With revPBE, we obtain for Tl2S in R3 a unit cell volume (hexagonal axes, 81 atoms) of 4289 Å³ and a volume per atom of 52.95 Å³.